First-principles data

DFT-r2SCAN gives Ba2Mg3O5 (Immm) a net moment per formula unit of 0.00 μB.
r2SCAN+rVV10 gives ZrS (P4/nmm) a net moment per formula unit of 0.00 μB.